{"compound": "Co3Sn3As4", "space_group": "C2/c, monoclinic", "method": "r2SCAN+rVV10", "total moment μ_tot [μB per formula unit]": 0.00}
{"compound": "Ta24W7Co", "space_group": "Fmmm, orthorhombic", "method": "r²SCAN", "magnetic moment [μB/formula unit]": 0.76}
{"compound": "LaFeNi4", "space_group": "P6222, hexagonal", "method": "r²SCAN", "total magnetic moment per formula unit [μB]": 4.22}
{"compound": "NbV3Au4", "space_group": "I4/mmm, tetragonal", "method": "LDA", "remark": "doubtful: the run may have ended in a false, metastable or unconverged electronic or spin state", "total magnetic moment [μB/formula unit]": 0.00}
{"compound": "BaMnF4", "space_group": "Cmc21", "method": "r2SCANh", "remark": "in its own antiferromagnetic order", "magnetic moment [μB per formula unit]": 0.00}
{"compound": "Th4FeCoC4H2", "space_group": "Pmmm, orthorhombic", "method": "r²SCAN", "total spin moment [μB/formula unit]": 0.00}
{"compound": "MgZnSeS", "space_group": "P3m1, trigonal", "method": "HSE06", "total spin moment [μB per formula unit]": 0.00}
{"compound": "Fe6PtNi", "space_group": "P4/mmm, tetragonal", "method": "SCAN", "remark": "another spin order may be lower", "net moment per formula unit [μB]": 18.17}
{"compound": "Co3SnSi", "space_group": "P4/nmm, tetragonal", "method": "r²SCAN", "remark": "the magnetic order is undecided", "total magnetic moment [μB/formula unit]": 4.2}
{"compound": "TiNiGe", "space_group": "R3m, rhombohedral", "method": "r²SCAN", "magnetic moment [μB/formula unit]": 0.00}
{"compound": "V2Rh6B", "space_group": "Fm-3m, cubic", "method": "r²SCAN", "total magnetic moment per formula unit [μB]": 0.00}
{"compound": "M'-GdTaO4", "method": "HSE06", "remark": "other calculations of this phase find no net moment", "total magnetic moment [μB/formula unit]": 7.00}
{"compound": "Li2Ca2Sn2Te5", "space_group": "P-3m1, trigonal", "method": "r2SCAN+rVV10", "total spin moment [μB/formula unit]": 0.00}
{"compound": "CaLaFeTaO6", "space_group": "Pc", "method": "r2SCAN+U", "total magnetic moment [μB/formula unit]": 0.00}
{"compound": "InGeO", "space_group": "C2/c, monoclinic", "method": "r²SCAN", "net moment [μB/formula unit]": 0.00}
{"compound": "Pd4Be3", "space_group": "I4/mmm, tetragonal", "method": "r²SCAN", "total spin moment [μB/formula unit]": 0.00}
{"compound": "ZnSc3InGa4TiO15", "space_group": "C2, monoclinic", "method": "r²SCAN", "total magnetic moment [μB per formula unit]": 0.00}
{"compound": "GeSiS3", "space_group": "P21/c", "method": "r2SCAN+D4", "magnetic moment per formula unit [μB]": 0.00}
{"compound": "Zr5Al2SiN", "space_group": "C2/m, monoclinic", "method": "r²SCAN", "total magnetic moment [μB per formula unit]": 0.00}
{"compound": "CePtNi3Pd", "space_group": "Imma, orthorhombic", "method": "PBEsol", "magnetic moment [μB per formula unit]": 0.27}
{"compound": "Pb2Cu2Cr2TeS5", "space_group": "Pm", "method": "mBJ", "remark": "another spin order may be lower", "total spin moment [μB/formula unit]": 6.0}
{"compound": "Ta2Co2NiSi", "space_group": "Cmcm, orthorhombic", "method": "r²SCAN", "net moment [μB/formula unit]": 0.76}
{"compound": "Mn2AlP2", "space_group": "Cmmm, orthorhombic", "method": "PBEsol", "remark": "another spin order may be lower", "magnetic moment [μB per formula unit]": 3.50}
{"compound": "CoCuAl2", "space_group": "P4/mmm, tetragonal", "method": "PBEsol", "total magnetic moment per formula unit [μB]": 0.33}